Calculated properties

According to hybrid DFT (HSE06), a missing Se atom in Zn$_2$SnSe$_4$ [I$\bar{4}$] has a (2+/+) CTL above the VBM of 0.36 eV, a (2+/+) CTL below the CBM of 1.41 eV, a (+/0) CTL above the VBM of 0.43 eV and a donor ionization energy (+/0) of 1.34 eV.
At the r²SCAN+U level, DyFe3(BO3)4 [P3121] shows an E$_f$ of -2.5 eV atom⁻¹.
According to DFT (r2SCAN), VNi$_9$In$_2$ [P4/mmm] has a V$_{zz}$(V) of 0.70 ×10²¹ V/m², an EFG asymmetry parameter η at the V site of 0.00, an abs(C$_Q$) for V of 0.881 MHz, a highest NQR transition frequency for V of 0.189 MHz, a V$_{zz}$(In) of 0.63 ×10²¹ V/m² and an EFG asymmetry parameter η at the In site of 0.00.
According to r²SCAN+rVV10, PbYb2S4 [Pnma] has a d$_{NN}$(S–S) of 2.28 Å, a shortest Yb–S distance of 2.65 Å and a shortest Pb–S distance of 2.73 Å.
According to hybrid DFT (HSE06), BiScS3 [R3c] has a calculated smallest direct band-gap energy E$_g$,dir of 2.46 eV and a calculated band gap including spin-orbit coupling of 1.61 eV.
At the DFT (PBEsol) level, CaSn$_2$Bi$_2$ [Cmcm] shows a volume of 28 Å3/atom.
According to DFT (r2SCAN), a neutral missing Y atom in pyrochlore Y$_2$Ti$_2$O$_7$ (under yttrium-rich conditions) has an E$_f$ (unrelaxed) of 15.55 eV and a total moment difference (final − initial) of 1 μB.
At the r²SCAN with HSE06 band edges level, B vacancy in Li3BO3 [P21/c] (in the growth that favours it most) shows a formation energy E$_f$ of the defect with charge +2 for a Fermi level at the top of the valence band of 0.75 eV, a formation energy E$_f$ of the defect with charge +1 for a Fermi level at the top of the valence band of 1.10 eV, a formation energy E$_f$ of the defect with charge 0 for a Fermi level at the top of the valence band of 3.22 eV, a formation energy E$_f$ of the defect with charge -1 for a Fermi level at the top of the valence band of 5.94 eV, a formation energy E$_f$ of the defect with charge -2 for a Fermi level at the top of the valence band of 9.57 eV and a formation energy E$_f$ of the defect with charge -3 for a Fermi level at the top of the valence band of 13.57 eV.
At the DFT (r2SCAN) level, Na$_2$PbHgF$_8$ [P2/m] shows an energy above the convex hull of 20 meV/atom, an E$_{coh}$ of 3.36 eV atom⁻¹, a ρ$_{calc}$ of 5.41 g/cm3 and a DFT+SOC formation energy of -2.289 eV atom⁻¹.
According to DFT (r2SCAN), NbRhPt$_4$ [Cmmm] has an interband contribution to ε$_2$ at 0.5 eV of 104, an interband contribution to ε$_2$ at 0.75 eV of 55, an interband contribution to ε$_2$ at 1 eV of 39, an interband contribution to ε$_2$ at 1.25 eV of 37, an interband contribution to ε$_2$ at 1.5 eV of 44 and an interband contribution to ε$_2$ at 2 eV of 36.
According to hybrid DFT (HSE06), interstitial H in amorphous Al3O3N (mean over sites, Fermi level at the valence band's top, against H2 molecules) (remark: this method failed its lab check in oxides; a learned potential made the glass) has an E$_f$ (q = +1) of -2.43 eV and an E$_f$ (q = -1) of 3.95 eV.
According to DFT (r2SCAN), Ac$_3$Fe$_2$Sb$_6$ [P2/c] has a ρ$_{calc}$ of 7.77 g/cm3, an energy relative to competing phases of 53 meV/atom, an E$_{coh}$ of 3.97 eV atom⁻¹ and a DOS at E$_F$ of 0.25 per eV per atom.
At the DFT (r2SCAN) level, Ca$_3$PdIn$_3$Sn$_2$ [P$\bar{6}$2m] shows a CIELAB lightness of 82, a CIELAB a* (+ red, − green) of 0.00, a color parameter b* of 9 and a CIELAB chroma C* of 9.
At the DFT (PBEsol) level, In4BP4Sb [Imm2] shows an E$_f$ of 0.1 eV atom⁻¹.
At the DFT (PBEsol) level, Ti$_4$RhAg [P4/mmm] shows a density of electronic states g(E) within roughly 0.2 eV on either side of the Fermi level of 0.593 states/eV per atom, an isotropic shear modulus μ (Hill approximation) of 65.81 GPa, a polycrystalline Young's modulus (Hill) of 171.6 GPa, an elastic stiffness constant C$_{11}$ of 245.5 GPa, an elastic stiffness constant C$_{12}$ of 89.11 GPa and an elastic stiffness constant C$_{13}$ of 119.2 GPa.
According to r²SCAN+D4, the (0001) facet of rhombohedral Sb$_2$Te$_3$ has an E$_{surf}$ of 0.1 J/m^2.